Task: estimate the r2SCAN+rVV10 result for Co₃Sn₂Ge₂ (cobalt tin germanide) (Immm).
Answer: cell volume (Z = 2) 212.1 Å³ and volume per atom 15.15 Å³

Q: What does PBEsol give for TiNb2Ir9 (P-3m1)?
A: The cell volume (Z = 1) is 173.4 Å³.

Task: estimate the r2SCAN+rVV10 result for Cu₂CSe₃ (C2).
Answer: cell volume 1405 Å³, number of atoms in the cell 72 and volume per atom 19.51 Å³

Task: estimate the r2SCAN+U result for LiBa₁₅GdNi₁₅O₃₂ (P1).
Answer: cell volume 994.6 Å³ and number of atoms in the cell 64

Task: estimate the AM05 result for dichromium nitride (P3̄1m).
Answer: cell volume (9 atoms) 83.70 Å³

Q: What does r2SCAN give for Pd₂PtAl intermetallic (Fmmm)?
A: The cell volume is 468.2 Å³, the number of formula units Z is 8 and the volume per atom is 14.63 Å³.

Task: estimate the PBE result for MoIr₃ intermetallic (P6₃/mmc).
Answer: cell volume 117.2 Å³ and number of atoms in the cell 8

Q: What does GAM give for CeCuGe (cerium copper germanide) (P6₃/mmc) (remark: doubtful: it relaxed to a cell whose proportions differ from the given one's by over 8%)?
A: The cell volume is 128.5 Å³, the number of formula units Z is 2 and the volume per atom is 21.42 Å³.

Q: What does r2SCAN give for WMo₂N₃ (tungsten molybdenum nitride) (P6₃/mmc)?
A: The cell volume (12 atoms) is 120.6 Å³ and the volume per atom is 10.05 Å³.

Task: estimate the r2SCAN+rVV10 result for Cu3GeS4 (P-43m).
Answer: cell volume (8 atoms) 160.6 Å³

Q: What does PBEsol give for Mg₂CdSn₃O₆ (magnesium cadmium tin oxide) (Cm)?
A: The cell volume (24 atoms) is 418.1 Å³ and the volume per atom is 17.42 Å³.

Q: What does r2SCAN+rVV10 give for Nb₅W₄Ta intermetallic (P4/mmm)?
A: The cell volume is 169.2 Å³ and the number of formula units Z is 1.

Q: What does r2SCAN give for RbMnVBr₆ (rubidium manganese vanadium bromide) (P312)?
A: The cell volume is 306.6 Å³ and the number of formula units Z is 1.

Task: estimate the vdW-DF3-opt2 result for Pb₄Cu₄TeSSe₄ (P1̄).
Answer: cell volume 323.7 Å³ and number of atoms in the cell 14

Q: What does r2SCAN give for SnSi5 (P4/nmm)?
A: The cell volume (12 atoms) is 332.6 Å³ and the volume per atom is 27.72 Å³.

Task: estimate the vdW-DF-cx result for η-TiNi₃.
Answer: cell volume (16 atoms) 181.3 Å³

Task: estimate the r2SCAN+rVV10 result for Ti₂GaC (titanium gallium carbide) (R3̄m).
Answer: cell volume (hexagonal axes, 12 atoms) 161.8 Å³ and volume per atom 13.48 Å³

Task: estimate the PET-OMAD-S (machine-learned potential) result for platinum (P6₃/mmc).
Answer: cell volume (4 atoms) 60.18 Å³ and volume per atom 15.05 Å³

Task: estimate the r2SCAN result for Ba₃Ni₂O₆ (barium nickel oxide) (I4/mmm).
Answer: cell volume (Z = 2) 328.6 Å³

Task: estimate the r2SCAN result for NiGa₂ intermetallic (Cmcm).
Answer: cell volume 174.2 Å³ and number of formula units Z 4

Q: What does r2SCAN give for MnPt₃ intermetallic (P6₃/mmc)?
A: The cell volume is 120.4 Å³, the number of formula units Z is 2 and the volume per atom is 15.05 Å³.

Task: estimate the r2SCAN result for Ti₂Si₃ (titanium silicide) (Fmmm).
Answer: cell volume (Z = 8) 585.6 Å³

Task: estimate the r2SCAN result for LaSeCl (Pnma).
Answer: cell volume 305.6 Å³ and number of atoms in the cell 12

Q: What does r2SCAN give for ThCo2Al10 (Cmcm)?
A: The cell volume (Z = 4) is 810.7 Å³ and the volume per atom is 15.59 Å³.

Task: estimate the PBEsol result for sulfur(IV) oxide (P4₁2₁2) (remark: doubtful).
Answer: cell volume 238.8 Å³ and number of formula units Z 4

Task: estimate the HSE06 result for Au₂Si (gold silicide) (Cmc2₁).
Answer: cell volume 221.0 Å³ and number of formula units Z 4

Q: What does HSE06+D3(BJ) give for AsOF (P21)?
A: The cell volume is 101.9 Å³, the number of formula units Z is 2 and the volume per atom is 16.98 Å³.

Q: What does rVV10 give for HfSnSe2Te2 (Cm)?
A: The cell volume (12 atoms) is 359.4 Å³.

Q: What does SCAN+rVV10 give for Zr₂SiGeO₈ (I4̄m2)?
A: The cell volume is 271.2 Å³, the number of formula units Z is 2 and the volume per atom is 11.30 Å³.

Task: estimate the PBEsol result for ZrTiSi₂ (zirconium titanium silicide) (Pmn2₁).
Answer: cell volume 127.2 Å³ and number of formula units Z 2

Task: estimate the r2SCAN+rVV10 result for PbOsBr6 (C2/c).
Answer: cell volume (Z = 4) 921.0 Å³

Task: estimate the PBE+D3(BJ) result for InGaPSb (R3m).
Answer: cell volume (hexagonal axes) 327.7 Å³ and number of formula units Z 3